Formula, Space group, Theory, Remark, Result
SmAgO2, R-3m, HSEsol, 4f moments left out, net magnetic moment 0.00 μB per formula unit
BaCa7Hf12O32, Cm, r2SCAN meta-GGA, -, net moment per formula unit 0.00 μB